First-principles data

We ran r2SCAN meta-GGA on tetragonal IrRh2Fe (I4/mmm) and found that its ħω_p is 2.83 eV, its Fermi velocity v_F (rms) is 2.79 ×10⁵ m/s, its interconnect figure of merit ρλ is 18.7 ×10⁻¹⁶ Ω m², its lowest Drude plasma frequency is 2.74 eV, its Drude plasma energy (maximum over directions) is 2.99 eV and its product of resistivity and electron mean free path along the most favourable axis is 16.1 ×10⁻¹⁶ Ω m².
When orthorhombic Pd5Mn2Ge (Pbam) is calculated with r2SCAN meta-GGA, the ħω_p is 2.95 eV, the Fermi velocity v_F (rms) is 4.92 ×10⁵ m/s, the interconnect figure of merit ρλ is 30.1 ×10⁻¹⁶ Ω m², the lowest Drude plasma frequency is 2.78 eV, the Drude plasma energy (maximum over directions) is 3.11 eV and the product of resistivity and electron mean free path along the most favourable axis is 27.5 ×10⁻¹⁶ Ω m².
We ran r2SCAN meta-GGA on orthorhombic Au6Pd6Y (Immm) and found that its ħω_p is 4.66 eV, its Fermi velocity v_F (rms) is 5.87 ×10⁵ m/s, its interconnect figure of merit ρλ is 14.2 ×10⁻¹⁶ Ω m², its lowest Drude plasma frequency is 4.52 eV, its Drude plasma energy (maximum over directions) is 4.85 eV and its product of resistivity and electron mean free path along the most favourable axis is 12.7 ×10⁻¹⁶ Ω m².
We ran r2SCAN meta-GGA on hexagonal SnCoSc3 (P63/mmc) and found that its ħω_p is 2.30 eV, its Fermi velocity v_F (rms) is 4.29 ×10⁵ m/s, its interconnect figure of merit ρλ is 42.1 ×10⁻¹⁶ Ω m², its lowest Drude plasma frequency is 1.81 eV, its Drude plasma energy (maximum over directions) is 3.05 eV and its product of resistivity and electron mean free path along the most favourable axis is 25.3 ×10⁻¹⁶ Ω m².
When antiperovskite InNi3N is calculated with r2SCAN meta-GGA, the ħω_p is 3.04 eV, the Fermi velocity v_F (rms) is 3.69 ×10⁵ m/s and the interconnect figure of merit ρλ is 20.5 ×10⁻¹⁶ Ω m².
We ran r2SCAN meta-GGA on orthorhombic Au7Ag2Pd2 (Immm) and found that its ħω_p is 5.53 eV, its Fermi velocity v_F (rms) is 8.56 ×10⁵ m/s, its interconnect figure of merit ρλ is 14.3 ×10⁻¹⁶ Ω m², its lowest Drude plasma frequency is 5.07 eV, its Drude plasma energy (maximum over directions) is 5.82 eV and its product of resistivity and electron mean free path along the most favourable axis is 13.0 ×10⁻¹⁶ Ω m².
When hexagonal In2Pd3 (P63/mmc) is calculated with r2SCAN meta-GGA, the ħω_p is 3.37 eV, the Fermi velocity v_F (rms) is 5.48 ×10⁵ m/s, the interconnect figure of merit ρλ is 25.7 ×10⁻¹⁶ Ω m², the lowest Drude plasma frequency is 3.00 eV, the Drude plasma energy (maximum over directions) is 4.01 eV and the product of resistivity and electron mean free path along the most favourable axis is 20.1 ×10⁻¹⁶ Ω m².
We ran r2SCAN meta-GGA on orthorhombic AlCu2La6 (Immm) and found that its ħω_p is 1.91 eV, its Fermi velocity v_F (rms) is 1.83 ×10⁵ m/s, its interconnect figure of merit ρλ is 26.8 ×10⁻¹⁶ Ω m², its lowest Drude plasma frequency is 1.83 eV, its Drude plasma energy (maximum over directions) is 2.01 eV and its product of resistivity and electron mean free path along the most favourable axis is 24.4 ×10⁻¹⁶ Ω m².